Pd3AuSb6Te2 in #148 / the Boltzmann equation for a metal (on r2SCAN's electron-phonon coupling, with PBEsol's spin-orbit correction) / electron MFP at 300 K (r²SCAN, incl. SOC correction if any) 6.0 nm / phonon-limited electrical resistivity at 300 K (r2SCAN, including any spin-orbit correction) 44.58 uOhm cm / line resistivity at 8 nm linewidth and 300 K (square cross-section, r2SCAN with any spin-orbit coupling correction) 69.7 uOhm cm / τ_Drude (300 K, r2SCAN, SOC-corrected where applicable) 8.4 fs / resistivity along the most resistive direction divided by that along the least resistive (r²SCAN, any spin-orbit correction included) 1.03 / r2SCAN electron-phonon resistivity at 300 K in the lowest-resistivity direction, including any SOC correction 43.61 uOhm cm
BaCuSi2P3 in #11, calculated at 600 K / r2SCAN / median free path of the heat carriers 4.9 nm / median phonon group velocity (heat-carrying modes) 2.0 km/s / median phonon scattering time for heat-carrying modes 3.1 ps
Zn2(HPO3)2·5H2O in #2 / r2SCAN / formation energy -1.4 eV/atom
Y2PtAl6Ge4 in #166 / r2SCAN / g(EF) 0.20 per eV per atom
Pd4Sn in #43 / r2SCAN / total DOS at the Fermi energy calculated with SOC 0.46 per eV per atom
KTbP4O12 in #4 / r2SCAN (remark: signs depend on the cell's orientation) / electro-optic tensor element r43 -0.73 pm/V / electro-optic tensor element r32 -0.59 pm/V / electro-optic tensor element r22 -0.37 pm/V / electro-optic tensor element r41 0.16 pm/V / electro-optic tensor element r12 -0.15 pm/V / electro-optic tensor element r52 0.09 pm/V
KIrS2 in #164 / PBEsol (remark: without LO-TO splitting) / top zone-centre optical mode 344 1/cm
La2Zn5In in #63 / r2SCAN / reflectivity (450 nm) 58 % / reflectivity (550 nm) 57 % / reflectivity (633 nm) 56 % / reflectivity (650 nm) 56 %
Al4CO4 in #36, calculated at 300 K / r2SCAN / frequency ω at which the normalized cumulative κL reaches 50% 101 1/cm / frequency ω at which the normalized cumulative κL reaches 90% 243 1/cm
Li2Cu7V3Te12 in #35 / r2SCANh / theoretical minimum direct band gap 0.86 eV / volumetric mass density 5.55 g/cm3 / formation energy ΔEcp relative to the most competing phases 80 meV atom⁻¹
Ag3AsO4 in #218, hole transport / r2SCAN with spin–orbit coupling (remark: The undoped crystal's own electrons and holes change the coefficient by 10 μV/K or more up to 10²⁰ per cm³ at 300 K, up to 10²⁰ at 600 K and up to 10²¹ at 900 K, and the second set's often at heavier doping and lower temperature too. Those values, of which some even have their sign reversed, hang on the gap, and on giving electrons and holes the same relaxation time. r2SCAN usually makes a gap too narrow. HSE06 gives these bands a gap of 1.23 eV) / thermopower S with 1e+18 carriers/cm³ at 600 K -81 μV/K / thermopower S with 1e+19 carriers/cm³ at 600 K -68 μV/K / thermopower S with 1e+20 carriers/cm³ at 600 K 91 μV/K / thermopower S with 1e+21 carriers/cm³ at 600 K 161 μV/K
KNdGeS4 in #4 / r2SCAN+rVV10 / maximum phonon frequency 444 1/cm / highest zone-centre LO frequency 444 1/cm / average phonon frequency 193 1/cm / Debye temp. (from avg. phonon frequency) 370 K / largest gap in the phonon spectrum 85 1/cm / zero-point vibrational energy 35.9 meV atom⁻¹
Co2Al5 in #194, cobalt-site silver (Ag(Co)) (12-fold site), on 1 of 8 sublattice sites / OFR2 / D(E) averaged from about 0.4 eV below to about 0.4 eV above EF 0.297 states/eV per atom
Ti2ZrSnS8 in #8 / r2SCAN+D3(BJ) / cell volume per atom 21 Å³ per atom
TiTaSbO6 in #2 / r2SCAN with spin–orbit coupling / hole-band spin splitting 0.00 meV / valence-band linear Rashba/Dresselhaus spin-splitting coefficient 0.00 eV Å / spin splitting ΔCB 0.00 meV / coefficient α of the linear-in-k spin splitting in the conduction band 0.00 eV Å
Ca3Pd8Ga in #160 / r2SCAN / plasma frequency 3.21 eV / vF,rms 4.23 ×10⁵ m/s / product of resistivity and mean free path 21.0 ×10⁻¹⁶ Ω m² / lowest free-carrier plasma energy 2.94 eV / largest principal value of ωp 3.34 eV / product of bulk resistivity and mean free path (ρ0λ) along the optimal axis 19.3 ×10⁻¹⁶ Ω m²
Rh2Pd3 in #166, pressurized to 2 GPa / WC / D(E) averaged from about 0.2 eV below to about 0.2 eV above EF 1.739 states/eV per atom
ordered HfGe0.5Si0.5 in #38 / r2SCAN / total DOS at the Fermi energy calculated with SOC 0.19 per eV per atom
AgPF6 in #166 / r2SCAN+rVV10 / occupation n_4d per Ag atom 10 / occupied Ag 4d band centre relative to the VBM -0.16 eV / occupation n_3p per P atom 0.8 / occupied P 3p band centre relative to the VBM -7.43 eV / occupation n_2p per F atom 5.6 / occupied F 2p band centre relative to the VBM -4.31 eV
Ca2Fe2Si5O14(OH) in #2 / r2SCAN+U / distance to the convex hull 1 meV atom⁻¹ / volumetric mass density 3.38 g/cm3; vs observed: density 3.36 g/cm³ (babingtonite, approximate, natural mineral)
NiRhF6 in #148 / r2SCAN / shortest Rh–F bond length 1.93 Å / shortest Ni–F bond length 1.96 Å
ordered ScP0.5As0.5 in #166 / r2SCAN / D(E) averaged from about 0.4 eV below to about 0.4 eV above EF 0.117 states/eV per atom
BaGa2Si2O8 in #15 / r2SCANh / theoretical minimum direct band gap 5.77 eV
Rb2Cu2HfS4 in C222, +1.5% uniaxial strain along [001] / HSEsol / lowest q = 0 optical phonon frequency ν_opt (minus sign if imaginary) 49.39 1/cm